1. cubic intermetallic CaNi4In [F-43m], element: H: r²SCAN mean binding energy of H in the voids 0.46 eV per atom, swelling on filling with H 5.5 %, H atoms taken up per formula unit 1, energy above rivals once filled with H 57 meV per atom, volume that each H atom adds 4.7 Å³